Simulation summary

## In4PAsSb2 (R3m), at 1.5 GPa
LDA results
volume per atom: 29 Å3/atom

## orthorhombic Hf3Fe2Si3 (0 1 0) surface (Cmcm)
r2SCAN results
specific surface energy: 1.9 J/m^2